DFT results

Ta8CoNi3 [P422] | DFT-PBE | cell volume V (Z = 1) 188.3 Å³
UNi4Al [F-43m] | DFT (LDA) | unit-cell volume (Z = 4) 304.8 Å³
HgCdS2 [P3m1] | DFT-PBEsol | unit-cell volume 201.3 Å³ | number of formula units Z 2
Sc3CaN [Pm-3m] | DFT-PBEsol | volume of the unit cell (Z = 1) 98.35 Å³
MoTm2O6 [C2/c] | DFT-r2SCAN | cell volume 876.2 Å³ | number of atoms in the cell 72
Y4Pt7Ge6 [Im-3m] | DFT-r2SCAN | volume of the unit cell (Z = 2) 615.1 Å³
La2Zn3Ga2 [C2/m] | SevenNet-0 (machine-learned potential) | volume of the conventional unit cell 305.6 Å³ | number of atoms in the cell 14
CrSeF [I41md] | DFT-PBE | cell volume 455.3 Å³ | number of atoms in the cell 24
downeyite (SeO2) | MACE-MPA-0+D3(BJ) (machine-learned potential) | volume of the unit cell 356.3 Å³ | number of formula units Z 8 | volume per atom 14.84 Å³
RbInBiH [P3m1] | DFT (LDA) | cell volume (Z = 1) 113.5 Å³
rutile VO2 [P42/mnm] | PET-OMat-S (machine-learned potential) (remark: doubtful: it relaxed to a cell whose proportions differ from the given one's by over 8%) | unit cell volume 61.82 Å³ | number of atoms in the cell 6
ordered CdSe0.5Te0.5 [C2] | DFT-r2SCAN | conventional cell volume (24 atoms) 767.1 Å³
B2 YIr [Pm-3m] | DFT-PBE | cell volume V 40.38 Å³ | number of formula units Z 1
InRbCsSb2 [Pnma] | r²SCAN+rVV10 | volume of the conventional unit cell 1718 Å³ | number of formula units Z 8 | volume per atom 42.96 Å³
NiPtSi2 [Pmc21] | PET-OMat-S (machine-learned potential) | unit cell volume (8 atoms) 109.6 Å³
monazite-type CaSeO4 [P21/c] | r²SCAN+rVV10 | unit cell volume 308.9 Å³ | number of atoms in the cell 24
Na2SnBi [P4/mmm] | r²SCAN+rVV10 | conventional cell volume (12 atoms) 319.6 Å³
clausthalite (PbSe) | CHGNet 0.3.0 (machine-learned potential) | conventional cell volume (Z = 4) 240.3 Å³
Sn2CuAg2Ni3 [Pmm2] | DFT (LDA) | volume of the conventional unit cell (Z = 1) 113.6 Å³ | volume per atom 14.20 Å³
In [Fm-3m] | DFT-PBEsol | conventional cell volume 102.4 Å³ | number of atoms in the cell 4 | volume per atom 25.61 Å³
Pd4AuAgSn4 [Pm] | BEEF-vdW | unit cell volume 207.5 Å³ | number of formula units Z 1 | volume per atom 20.75 Å³
NiAs-type MnSe [P63/mmc] | r²SCAN+rVV10 | cell volume V 77.76 Å³ | number of formula units Z 2
GaMn2Nb [Fm-3m] | AM05 | conventional cell volume (16 atoms) 207.3 Å³
Pb4Fe3Ru [R3] | PET-OMat-S (machine-learned potential) | volume of the conventional unit cell (hexagonal axes, 24 atoms) 484.6 Å³